DFT results

formula & symmetry & system & method & average DOS within approximately ±0.4 eV of the Fermi level [states/eV per atom] \\
\hline
W-Pt-Zn compound WPt6Zn & P4/mmm & neutral platinum on the zinc site, 32-atom simulation cell & r²SCAN & 0.630 \\